tetragonal Ag₂BaCuIn in No. 107
functional: PBEsol
conventional cell volume: 234.8 Å³
number of atoms in the cell: 10

Co4Mn9O26 in P3c1
functional: r2SCAN+U+rVV10
conventional cell volume: 836.2 Å³
number of atoms in the cell: 78

antiperovskite InLa₃O in No. 221
functional: mBEEF
conventional cell volume: 129.2 Å³
number of atoms in the cell: 5

B14O in R3m
functional: r2SCAN
conventional cell volume (hexagonal axes): 347.4 Å³
number of atoms in the cell: 45